RuSbS (space group P21/c)
functional: r²SCAN
θD from elastic constants: 444.4 K

MgCdHgSe3 (space group P-4m2)
functional: GGA-PBEsol
θD from elastic constants: 177.9 K

trigonal ordered In0.25Ga0.75P0.25Sb0.75 (space group P3m1)
functional: GGA-PBEsol
θD from elastic constants: 247.7 K

Ba2PtO4 (space group Pbam)
functional: vdW-DF-cx
θD from elastic constants: 283.8 K

cubic ZrPtRuZn intermetallic (space group F-43m)
functional: HSE06
θD from elastic constants: 363.7 K

monoclinic Pb3SeSI2 (space group Cm), 1:1 superlattice
functional: PET-MAD-S 1.6 (machine-learned potential)
θD from elastic constants: 118.5 K

cubic MgCuNiAl intermetallic (space group F-43m)
functional: GGA-PBEsol
θD from elastic constants: 454.3 K

tetragonal lead aluminum niobium oxide Pb2AlNbO6 (space group P4/mmm)
functional: GGA-PBEsol
θD from elastic constants: 501.9 K

CGe9Si2 (space group P3m1)
functional: GGA-PBEsol
θD from elastic constants: 388.3 K

rhombohedral TlCuAgInCl6 (space group R3)
functional: PET-OMat-S (machine-learned potential)
θD from elastic constants: 119.8 K

monoclinic ordered La4AlSbSe0.5S1.5 (space group C2/m)
functional: MACE-MPA-0 (machine-learned potential)
θD from elastic constants: 227.1 K

cubic Rh4Sn3Pb5 intermetallic (space group P-43m)
functional: HSE06
θD from elastic constants: 180.8 K

monoclinic cerium arsenide CeAs5 (space group P21/m)
functional: PET-OMat-S (machine-learned potential)
θD from elastic constants: 242.6 K

TaB2 (space group Pmmn)
functional: r²SCAN
θD from elastic constants: 595.3 K
measured: TaB2 (P6/mmm): Debye temperature 545 K

Zr2Ti2Au (space group Cmmm)
functional: GGA-PBEsol
θD from elastic constants: 285.7 K

monoclinic In3BAs3Sb (space group Pm)
functional: GGA-PBEsol
θD from elastic constants: 212.1 K

rhombohedral lithium ytterbium selenide LiYbSe2 (space group R-3m)
functional: GGA-PBEsol
θD from elastic constants: 257.9 K

orthorhombic Ag3PSe4 (space group Pmn21)
functional: r²SCAN
θD from elastic constants: 172.0 K

monoclinic Cu2Al2SO3 (space group Pm)
functional: GGA-PBEsol
θD from elastic constants: 429.4 K

MoNi (space group P4/mmm)
functional: HISS
θD from elastic constants: 483.7 K

KAgCdSeS (space group P-1)
functional: PET-MAD-S 1.6+D3(BJ) (machine-learned potential)
θD from elastic constants: 149.9 K

orthorhombic MnFe2 intermetallic (space group Cmcm)
functional: HSE06
θD from elastic constants: 700.5 K

rhombohedral KBrCl2 (space group R-3m)
functional: r²SCAN
θD from elastic constants: 132.1 K

rhombohedral scandium tin antimonide Sc2SnSb (space group R-3m)
functional: HISS
θD from elastic constants: 235.6 K

tetragonal Sr2CuAg intermetallic (space group P4/mmm)
functional: HISS
θD from elastic constants: 180.1 K

FePtMn3Ni3 (space group Pm)
functional: PET-OMat-S (machine-learned potential)
θD from elastic constants: 309.6 K

monoclinic PbSi3O8 (space group P2/m)
functional: r²SCAN
θD from elastic constants: 753.1 K

rhombohedral HfTiOS (space group R3m)
functional: GGA-PBEsol
θD from elastic constants: 468.4 K

MgBiS2Br (space group C2/m)
functional: GGA-PBEsol
θD from elastic constants: 253.1 K

hexagonal CaAg2 intermetallic (space group P6/mmm)
functional: r²SCAN
θD from elastic constants: 196.9 K

cubic Sc6Zn2CO (space group Fm-3m)
functional: GGA-PBEsol
θD from elastic constants: 535.6 K

rhombohedral ordered Mg0.4Cd0.4Zn0.2Te (space group R3m)
functional: GGA-PBEsol
θD from elastic constants: 175.4 K